Task: estimate the PET-OMAD-S (machine-learned potential) result for Y₅N in R3̄m, rhombohedral.
Answer: cell volume V (hexagonal axes, 18 atoms) 457.4 Å³ and volume per atom 25.41 Å³

Task: estimate the r2SCAN meta-GGA result for MgScS2 in P-3m1.
Answer: unit cell volume 71.40 Å³ and number of atoms in the cell 4

Task: estimate the PET-OMat-S+D3(BJ) (machine-learned potential) result for AlBN₂ in P3m1, trigonal.
Answer: unit cell volume 98.06 Å³, number of atoms in the cell 12 and volume per atom 8.171 Å³

Task: estimate the r2SCAN meta-GGA result for NaPdH₂ in P4/mmm, tetragonal.
Answer: unit cell volume (Z = 1) 43.16 Å³

Task: estimate the PET-OMAD-S (machine-learned potential) result for InGa₂As₂Bi in P3m1, trigonal.
Answer: unit cell volume (6 atoms) 162.8 Å³

Q: What does r2SCAN meta-GGA give for Sr₃Sc₃Sb₄ in P2/m, monoclinic?
A: The volume of the conventional unit cell is 624.0 Å³ and the number of formula units Z is 2.

Task: estimate the MACE-MPA-0 (machine-learned potential) result for TiTa₃C₄ in C2/m, monoclinic.
Answer: volume of the conventional unit cell 174.7 Å³ and number of atoms in the cell 16

Task: estimate the PET-OMAD-S (machine-learned potential) result for ordered CdSe₀.₅S₀.₅ in Cm, monoclinic.
Answer: unit cell volume 422.3 Å³, number of atoms in the cell 16 and volume per atom 26.40 Å³

Q: What does PET-MAD-S 1.6 (machine-learned potential) give for SrCaTi₄O₁₀ in P1, triclinic?
A: The conventional cell volume is 207.5 Å³, the number of formula units Z is 1 and the volume per atom is 12.97 Å³.

Q: What does GGA-PBEsol give for Cs₂PbO₃ in Cmcm, orthorhombic?
A: The unit cell volume is 529.2 Å³, the number of atoms in the cell is 24 and the volume per atom is 22.05 Å³.

Task: estimate the PET-OMat-S (machine-learned potential) result for IrCu₂ in I4/mmm, tetragonal.
Answer: unit cell volume 77.13 Å³ and number of atoms in the cell 6

Q: What does r2SCAN meta-GGA give for La₂ZnO₄ in I4/mmm, tetragonal?
A: The conventional cell volume (14 atoms) is 205.0 Å³ and the volume per atom is 14.64 Å³.

Q: What does r2SCAN meta-GGA give for LiNdCd₂ in Fm3̄m, cubic?
A: The cell volume is 382.7 Å³ and the number of formula units Z is 4.

Task: estimate the r2SCAN meta-GGA result for wurtzite ZnSe in P6₃mc, hexagonal.
Answer: cell volume (Z = 2) 91.08 Å³

Task: estimate the r2SCAN meta-GGA result for SnO in P2₁/c, monoclinic.
Answer: conventional cell volume 164.0 Å³ and number of atoms in the cell 8

Q: What does SevenNet-l3i5 (machine-learned potential) give for Cd₂HfZrO₆ in Fm3̄m, cubic?
A: The conventional cell volume is 563.7 Å³ and the number of formula units Z is 4.

Q: What does vdW-DF-cx give for AgInSeS in I212121?
A: The cell volume V (16 atoms) is 420.5 Å³ and the volume per atom is 26.28 Å³.

Q: What does r2SCAN meta-GGA give for LiCo4O8 in F-43m?
A: The unit cell volume (Z = 4) is 495.0 Å³.

Task: estimate the GGA-PBEsol result for CaFeNiSi₂ in I4̄m2, tetragonal.
Answer: unit cell volume (Z = 2) 147.0 Å³

Task: estimate the GGA-PBEsol result for KCd₂Hg₂Sb₃ in R3̄m, rhombohedral.
Answer: unit-cell volume (hexagonal axes, Z = 3) 734.6 Å³

Q: What does r2SCAN meta-GGA give for Cu₂AgIn₃ in Cm, monoclinic?
A: The volume of the unit cell is 2981 Å³ and the number of formula units Z is 26.

Task: estimate the r2SCAN meta-GGA result for Cs2Hg2S3 in C2/m.
Answer: volume of the unit cell (Z = 2) 453.2 Å³

Q: What does PET-OMAD-S (machine-learned potential) give for Sr₂Pd₂Ag in Immm, orthorhombic?
A: The unit cell volume is 235.2 Å³ and the number of atoms in the cell is 10.

Q: What does MACE-MPA-0 (machine-learned potential) give for BaAl₂TiO₆ in R32, rhombohedral?
A: The unit cell volume (hexagonal axes) is 337.4 Å³ and the number of formula units Z is 3.

Task: estimate the rVV10 result for BaCaRuBO₆ in F4̄3m, cubic (remark: not the ground state).
Answer: unit cell volume 439.4 Å³, number of formula units Z 4 and volume per atom 10.99 Å³

Q: What does GGA-PBEsol give for In₅BAs₄Sb₂ in P3m1, trigonal?
A: The unit cell volume (12 atoms) is 334.5 Å³.

Task: estimate the r²SCAN+D4 result for zinc-blende CdS in F4̄3m, cubic.
Answer: unit-cell volume 200.8 Å³ and number of formula units Z 4

Q: What does r²SCAN+rVV10 give for Cs₈SI₃Cl₃ in R3̄m, rhombohedral?
A: The conventional cell volume (hexagonal axes, Z = 3) is 2326 Å³.

Task: estimate the optPBE-vdW result for ordered Ta₀.₅Nb₀.₅S in P3̄1m, trigonal.
Answer: unit cell volume 189.3 Å³, number of atoms in the cell 12 and volume per atom 15.78 Å³

Q: What does r2SCAN meta-GGA give for Cu₃Ta₄O₁₂ in R32, rhombohedral?
A: The unit-cell volume (hexagonal axes, Z = 3) is 654.9 Å³.

Q: What does r2SCAN meta-GGA give for Co₃O₅(OH) in Pmn2₁, orthorhombic?
A: The volume of the conventional unit cell (Z = 2) is 155.0 Å³.

Task: estimate the GGA-PBEsol result for Ti₂ZnSi in Pmmm, orthorhombic.
Answer: cell volume 57.54 Å³, number of atoms in the cell 4 and volume per atom 14.39 Å³